Q: What does DFT-r2SCAN give for BaAg$_2$F$_8$ (I-4)?
A: The mean Bader charge (Ag) is 1.53 e, the mean Bader charge (Ba) is 1.78 e and the mean Bader charge (F) is -0.60 e.

Q: What does DFT-r2SCAN give for Fe2PtAu (Pmmm)?
A: The mean Bader charge (Fe) is 0.70 e, the mean Bader charge (Pt) is -0.79 e and the mean Bader charge (Au) is -0.62 e.